Calculated properties

With DFT (r2SCAN), we obtain for P₂Te₂O₉ (Cc, no. 9) (remark: signs depend on the cell's orientation) a SHG coefficient d33 of -2.34 pm/V, a SHG coefficient d12 of 1.02 pm/V, a SHG coefficient d32 of -0.77 pm/V, a SHG coefficient d11 of 0.62 pm/V, a SHG coefficient d31 of -0.08 pm/V and a SHG coefficient d13 of -0.06 pm/V.
With r2SCAN+rVV10, we obtain for C₅H₄O₂ (Pna2₁, no. 33) an avg. Bader vol. (C) of 9.8 Å³, an avg. Bader vol. (H) of 5.8 Å³ and an avg. Bader vol. (O) of 16.0 Å³.
Calculations on Hf₃CoN (Cmcm, no. 63) with DFT (r2SCAN) yield an E_f of -1.03 eV/atom.
Calculations on cubic Pr₂O₃(110)/rhombohedral CaSnO₃(101̄4) with r2SCAN+rVV10 yield an interfacial work of separation of 1.67 J/m^2, a shortest interatomic distance across the interface of 2.05 Å and an interfacial dipole shift of -1.68 eV.
With DFT (r2SCAN), we obtain for CeTiN2 (Pmmn) a calculated VBM–CBM gap of 0.00 eV.
Calculations on V₃Fe₄ (I4/mmm, no. 139) (+1% biaxial strain in the (001) plane) with PET-OMat-S (machine-learned potential) yield an energy difference ΔE with respect to the unstrained lattice of 2.257 meV atom⁻¹ and an average of the two in-plane principal stresses (tension taken as positive) of 2.959 GPa.
With hybrid DFT (HSE06), we obtain for LaYAl2O6 (Pmn21) a calculated VBM–CBM gap of 6.37 eV.
Calculations on CaMnNiAs₂ (I4̄m2, no. 119) with DFT (r2SCAN) yield a principal EFG component Vzz at the Ca site of -0.15 ×10²¹ V/m², an EFG asymmetry (Ca) of 0.00, a magnitude of the Ca quadrupole coupling constant of 0.152 MHz, a maximum calcium nuclear quadrupole resonance (NQR) frequency of 0.033 MHz, a principal EFG component Vzz at the Mn site of 1.91 ×10²¹ V/m² and an EFG asymmetry (Mn) of 0.00.